According to DD-RSH-CAM, a neutral Va<sub>Ga</sub> center in CaGa<sub>2</sub>O<sub>4</sub> (Fd-3m) (supercell of 28 atoms) has a computed largest gap near E<sub>F</sub> of 1.841 eV, a computed ε(lowest unoccupied) − ε(highest occupied) of 1.594 eV, a total magnetic moment per cell of 3 μB and a highest spin moment of any atom of 0.609 μB. According to r2SCAN, LaIr2GaSi (P4/nmm) has a color coordinate L* of 75, a CIELAB a* of -3, a CIE b* of -1 and a CIELAB chroma of 3. At the r2SCAN level, BaF<sub>3</sub> (P2<sub>1</sub>/m) shows a ratio of bulk modulus to shear modulus of 2.30, a speed of sound (longitudinal) of 3.87 km/s, a v<sub>t</sub> of 2.03 km/s, an average sound velocity of 2.27 km/s, a Debye temperature T<sub>D</sub> of 271 K and a minimal lattice thermal conductivity (k<sub>min</sub>) of 0.71 W/(m K). At the PBEsol level, YLuSb<sub>2</sub>O<sub>8</sub> (C2) shows a computed VBM–CBM gap of 2.2 eV. At the LDA level, Ca<sub>2</sub>Mg<sub>3</sub>Ga (R-3m) shows a N(E) within ~0.4 eV of E<sub>F</sub> of 0.603 states/eV per atom. At the r2SCAN shifted to the HSE06 gap level, Ca2US4 (Pbam) shows a n<sub>∞</sub> of 2.24, a high-frequency dielectric constant ε<sub>∞</sub> of 5.03, a 589 nm refractive index of 2.35, a Δn(λ → ∞) of 0.087, a double refraction for 589 nm light of 0.147 and a threshold energy for direct absorption of 1 per micrometer of 2.70 eV. According to r2SCAN, TiAuZn6 (P4/mmm) has a mean ε2 over 800–2500 nm (interband only, no Drude term) of 31. At the r2SCAN level, Ca<sub>3</sub>Al<sub>3</sub>N<sub>5</sub> (P-1) shows a heat of formation of -1.4 eV per atom. At the r2SCAN+rVV10 level, CsTl3Br8 (P-3m1) shows an E<sub>hull</sub> of 91 meV/atom, an E<sub>coh</sub> of 2.47 eV per atom, a ρ<sub>calc</sub> of 3.95 g/cm^3 and a formation energy per atom including spin-orbit coupling of -0.810 eV per atom. According to r2SCAN, Ti<sub>2</sub>AuZn<sub>2</sub> (P4/mbm) has an orbital-resolved DOS at E<sub>F</sub> for Ti 3d (eV⁻¹ per Ti atom) of 1.27, an orbital-resolved DOS at E<sub>F</sub> for Au 5d (eV⁻¹ per Au atom) of 0.11 and an orbital-resolved DOS at E<sub>F</sub> for Zn 3d (eV⁻¹ per Zn atom) of 0.020. According to r2SCAN, V<sub>12</sub>Si<sub>3</sub>P (Pmmm) has a Bader volume averaged over V sites of 11.1 Å3, a Bader volume averaged over Si sites of 17.4 Å3 and a Bader volume averaged over P sites of 17.4 Å3. At the r2SCAN+rVV10 level, AuHI (Fmmm) shows a m<sub>e</sub>* of 0.50 m₀. At the r2SCAN level, CoPd<sub>5</sub>As (P4/mmm) shows a magnetization of 0.31 T and a Fermi-level spin polarization of 7 %. At the r2SCAN+rVV10 with HSE06 band edges level, a CoSi (110) contact to RbErS<sub>2</sub> (10-14) (remark: this method failed a lab check: a barrier's change between two metals on one substrate; 4f levels left out) shows a φ<sub>Bn</sub> of 1.25 eV and a φ<sub>Bp</sub> of 1.91 eV. According to r2SCAN, the (1 1 0) surface of TiTa<sub>2</sub>Mo<sub>3</sub> (P4/mmm) (film thickness 9.0 Å) has an average nearest-neighbor distance of 2.695 Å, a separation of the film's two opposite outermost atomic planes of 6.751 Å and a minimum nearest-neighbour distance of 2.634 Å. At the PET-OMat-S (machine-learned potential) level, HfV<sub>4</sub>Mo<sub>3</sub> (P4/mmm) shows a G<sub>H</sub> of 29.56 GPa, an E<sub>VRH</sub> of 84.07 GPa, a second-order elastic constant C<sub>11</sub> of 222.0 GPa, a second-order elastic constant C<sub>12</sub> of 193.9 GPa, a second-order elastic constant C<sub>13</sub> of 136.3 GPa and a second-order elastic constant C<sub>33</sub> of 243.6 GPa. According to vdW-DF3-opt2, fluorite-type AuGa<sub>2</sub> has a heat of formation of -0.2 eV per atom. At the LDA level, TiCu<sub>2</sub>Al (Fm-3m) ((001) biaxial strain, ε<sub>∥</sub> = +1.6%, ε<sub>⊥</sub> = 0) shows a lowest q = 0 optical phonon frequency ν<sub>opt</sub> (minus sign if imaginary) of 135.4 cm^-1. According to SCAN, jeppeite (K<sub>2</sub>Ti<sub>6</sub>O<sub>13</sub>) (C2/m) has a cell parameter a of 15.572 Å, a lattice parameter b of 3.779 Å, a cell length c of 9.126 Å and a β of 99.84 deg. At the r2SCAN+rVV10 level, AlB2-type UB<sub>2</sub> shows a spin magnetic moment μ<sub>S</sub> on the uranium atom of 0.99 μB. According to r2SCAN+U+rVV10, Cs4Mn3InCl12 (Im-3m) has a heat of formation of -1.9 eV per atom. According to HSE06, Fe interstitial migration in ZnO (P6<sub>3</sub>mc) (wurtzite, q=+3, unpaired electrons: 5) (remark: In r2SCAN a form with the displaced host atom further from the guest, or the host further rearranged, lies up to 0.3 eV below the lowest compact form) has a (0 0 1) in-plane migration barrier of 1.20 eV. According to r2SCAN+rVV10 shifted to the HSE06 gap, Rb<sub>2</sub>EuI<sub>4</sub> (Pbam) has an index of refraction for a-polarized light (589 nm) of 1.75, an index of refraction along b at a wavelength of 589 nm of 1.75 and a real part of the refractive index for E ∥ c at 589 nm of 1.77. At the r2SCAN level, Ca<sub>5</sub>MgIn<sub>4</sub> (P4/mmm) shows an electric field gradient V<sub>zz</sub> at Mg of 0.45 ×10²¹ V/m², a (V<sub>xx</sub> − V<sub>yy</sub>)/V<sub>zz</sub> at the Mg site of 0.00, an absolute value of the nuclear quadrupole coupling constant of magnesium of 2.15 MHz and a highest Mg NQR frequency of 0.645 MHz.